Simulation summary

At the r2SCAN+rVV10 level, monoclinic TiSbSe4 [C2/m] shows an imaginary part of the interband dielectric function at 0.5 eV of 1.5, an imaginary part of the interband dielectric function at 0.75 eV of 4.5, an imaginary part of the interband dielectric function at 1 eV of 13, an imaginary part of the interband dielectric function at 1.25 eV of 16, an imaginary part of the interband dielectric function at 1.5 eV of 9.4 and an imaginary part of the interband dielectric function at 2 eV of 7.8.

At the r²SCAN level, monoclinic Ni2La2Ge [C2/c] shows an imaginary part of the interband dielectric function at 0.5 eV of 55, an imaginary part of the interband dielectric function at 0.75 eV of 49, an imaginary part of the interband dielectric function at 1 eV of 39, an imaginary part of the interband dielectric function at 1.25 eV of 32, an imaginary part of the interband dielectric function at 1.5 eV of 28 and an imaginary part of the interband dielectric function at 2 eV of 23.

At the r²SCAN level, cubic RuCrVTa [F-43m] shows an imaginary part of the interband dielectric function at 3 eV of 22 and an imaginary part of the interband dielectric function at 5 eV of 17.

At the r²SCAN level, monoclinic WNb2Ta3 [P21/m] shows an imaginary part of the interband dielectric function at 3 eV of 19 and an imaginary part of the interband dielectric function at 5 eV of 20.

According to r²SCAN, orthorhombic SnCuSbS4 [Imma] has an imaginary part of the interband dielectric function at 0.5 eV of 0.21, an imaginary part of the interband dielectric function at 0.75 eV of 3.0, an imaginary part of the interband dielectric function at 1 eV of 5.5, an imaginary part of the interband dielectric function at 1.25 eV of 8.2, an imaginary part of the interband dielectric function at 1.5 eV of 5.1 and an imaginary part of the interband dielectric function at 2 eV of 3.5.

At the r²SCAN level, tetragonal SnZr2Sb3 [P-4m2] shows an imaginary part of the interband dielectric function at 0.5 eV of 26, an imaginary part of the interband dielectric function at 0.75 eV of 22, an imaginary part of the interband dielectric function at 1 eV of 21, an imaginary part of the interband dielectric function at 1.25 eV of 15, an imaginary part of the interband dielectric function at 1.5 eV of 16 and an imaginary part of the interband dielectric function at 2 eV of 22.

At the r²SCAN level, monoclinic Zr3Y2Si4 [P21/c] shows an imaginary part of the interband dielectric function at 0.5 eV of 63, an imaginary part of the interband dielectric function at 0.75 eV of 39, an imaginary part of the interband dielectric function at 1 eV of 23, an imaginary part of the interband dielectric function at 1.25 eV of 15, an imaginary part of the interband dielectric function at 1.5 eV of 16 and an imaginary part of the interband dielectric function at 2 eV of 16.

At the r²SCAN level, LiNiZnGa [F-43m] shows an imaginary part of the interband dielectric function at 0.5 eV of 20, an imaginary part of the interband dielectric function at 0.75 eV of 21, an imaginary part of the interband dielectric function at 1 eV of 8.1, an imaginary part of the interband dielectric function at 1.25 eV of 4.6, an imaginary part of the interband dielectric function at 1.5 eV of 4.5 and an imaginary part of the interband dielectric function at 2 eV of 9.5.

At the r²SCAN level, RhZn2Ge2 [C2/m] shows an imaginary part of the interband dielectric function at 0.5 eV of 49, an imaginary part of the interband dielectric function at 0.75 eV of 44, an imaginary part of the interband dielectric function at 1 eV of 49, an imaginary part of the interband dielectric function at 1.25 eV of 42, an imaginary part of the interband dielectric function at 1.5 eV of 34 and an imaginary part of the interband dielectric function at 2 eV of 26.

According to r²SCAN, cubic Ir7Hf4Ge6 [Im-3m] has an imaginary part of the interband dielectric function at 3 eV of 21 and an imaginary part of the interband dielectric function at 5 eV of 13.

At the r²SCAN level, cubic PtMgLiSb [F-43m] shows an imaginary part of the interband dielectric function at 3 eV of 16 and an imaginary part of the interband dielectric function at 5 eV of 8.2.

According to r²SCAN, cubic TaMgBa2O6 [Fm-3m] has an imaginary part of the interband dielectric function at 0.5 eV of 6.2, an imaginary part of the interband dielectric function at 0.75 eV of 3.2, an imaginary part of the interband dielectric function at 1 eV of 0.99, an imaginary part of the interband dielectric function at 1.25 eV of 0.45, an imaginary part of the interband dielectric function at 1.5 eV of 0.34 and an imaginary part of the interband dielectric function at 2 eV of 0.11.

At the r²SCAN level, MgCu2In [Fm-3m] shows an imaginary part of the interband dielectric function at 3 eV of 11 and an imaginary part of the interband dielectric function at 5 eV of 4.2.

According to r²SCAN, orthorhombic Zn2Ir2W [Cmmm] has an imaginary part of the interband dielectric function at 3 eV of 20 and an imaginary part of the interband dielectric function at 5 eV of 12.

At the r²SCAN level, orthorhombic In2RhMg2 [Ibam] shows an imaginary part of the interband dielectric function at 3 eV of 8.9 and an imaginary part of the interband dielectric function at 5 eV of 3.5.

According to r²SCAN, monoclinic Co3MgP2 [C2/m] has an imaginary part of the interband dielectric function at 3 eV of 13 and an imaginary part of the interband dielectric function at 5 eV of 7.0.